First-principles data

With RPBE, we obtain for Fe4Co3Ni (space group P4/mmm) a magnetic moment of 17.09 μB per formula unit.
Calculations on BePt(CN)2 (space group P4_2/mmc) with r2SCAN meta-GGA yield a magnetic moment of 0.00 μB per formula unit.